Simulation summary

DFT-LDA gives Rb2H2Te [C2/c] a volume of the conventional unit cell (20 atoms) of 556.8 Å³ and a volume per atom of 27.84 Å³.

r2SCAN meta-GGA gives Na2LiAgSe2 [Ibam, #72] a conventional cell volume (Z = 4) of 501.1 Å³ and a volume per atom of 20.88 Å³.

r²SCAN+U gives Sr3ZnCoO6 [P-1] a cell volume V of 566.7 Å³ and a number of formula units Z of 4.

revPBE+D3(BJ) gives ordered Mg0.75Zn0.25O [R-3m, #166] (remark: doubtful: the cell isn't fully relaxed) a unit cell volume (hexagonal axes) of 229.2 Å³, a number of atoms in the cell of 24 and a volume per atom of 9.550 Å³.

r2SCAN meta-GGA predicts that BaTaO3 [Pm-3m, #221] has a unit cell volume of 68.50 Å³ and a number of atoms in the cell of 5.

DFT (PBE) predicts that Lu2S3 [Pnma, #62] has a cell volume V (20 atoms) of 496.6 Å³ and a volume per atom of 24.83 Å³.

BLYP gives SrYAgSSe2 [Cmcm] a cell volume V (Z = 4) of 640.2 Å³.

r2SCAN meta-GGA predicts that Ti2V2Cr [Fmmm, #69] has a unit-cell volume (20 atoms) of 287.5 Å³ and a volume per atom of 14.37 Å³.

optB88-vdW gives TiMo2NbO8 [Immm, #71] a cell volume V (24 atoms) of 271.6 Å³ and a volume per atom of 11.31 Å³.

r²SCAN+D4 predicts that matlockite-type LaOCl has a unit cell volume (6 atoms) of 116.7 Å³.

DFT (PBE) gives HfSc3N4 [Pm-3m, #221] a unit-cell volume of 91.88 Å³ and a number of formula units Z of 1.

PET-MAD-S 1.6 (machine-learned potential) predicts that ordered Al0.25In0.75 [P6_3/mmc, #194] has a unit cell volume of 188.3 Å³ and a number of atoms in the cell of 8.

r2SCAN meta-GGA gives CaMoO3 [R-3c, #167] a volume of the unit cell (hexagonal axes) of 358.5 Å³ and a number of formula units Z of 6.

DFT (PBEsol) gives BaVCoP2 [I-4m2, #119] a volume of the conventional unit cell (10 atoms) of 183.0 Å³.

MACE-MPA-0+D3(BJ) (machine-learned potential) predicts that BaH4O2Br2 [C2/c, #15] has a unit cell volume (36 atoms) of 580.1 Å³.

r²SCAN+rVV10 predicts that AlSe [P6_3mc, #186] has a unit-cell volume (16 atoms) of 400.2 Å³.